DFT results

When Sr6TeSe2S3 in C2/m (at 300 K) is calculated with r2SCAN+rVV10, the lattice thermal conductivity within one 100 nm grain (a) is 2.8 W/(m K), the lattice thermal conductivity within one 100 nm grain (b) is 3.4 W/(m K) and the lattice thermal conductivity within one 100 nm grain (c) is 3.0 W/(m K).
When RbGdO2 in R-3m (T/K = 300) is calculated with r2SCAN, the lattice thermal conductivity within one 100 nm grain (a) is 6.6 W/(m K), the lattice thermal conductivity within one 100 nm grain (b) is 6.6 W/(m K) and the lattice thermal conductivity within one 100 nm grain (c) is 2.7 W/(m K).